First-principles data

TiBr2I2 [Cmmm], shear strain of +5.4% between the [001] and [100] directions by CAM-B3LYP -> computed band-gap energy 4.01 eV
Hf12TiAl3 [P4/mmm] by r2SCAN -> average partial charge on hafnium by Bader partitioning 0.19 e, average partial charge on titanium by Bader partitioning 0.63 e, average partial charge on aluminum by Bader partitioning -0.96 e
Ni9MnHf2 [P4/mmm] by r2SCAN -> magnitude of the Mn quadrupole coupling constant 2.51 MHz, highest-frequency Mn NQR line 0.753 MHz
Heusler AlTiCu2(110) by RPBE -> RPBE adsorption energy of H -0.51 eV
Sn3InAuCs4 [Cc] by HSE06 -> computed minimum direct energy gap 0.87 eV, computed Eg (with SOC) 0.81 eV
PdRu4Ti5 [P4/mmm] by r2SCAN -> elastic stiffness constant C11 377 GPa, elastic stiffness constant C12 127 GPa, elastic stiffness constant C13 157 GPa, elastic stiffness constant C33 297 GPa, elastic stiffness constant C44 83.1 GPa, elastic stiffness constant C66 82.5 GPa
Ba2SbVN4 [P4mm] by PET-MAD-S 1.6 (machine-learned potential) -> atomic volume 16.8 Å^3/atom
AgMnSbO4F2 [P-1] by r²SCAN+U+rVV10 (remark: the magnetic order is undecided) -> magnetic moment 0.33 μ_B/atom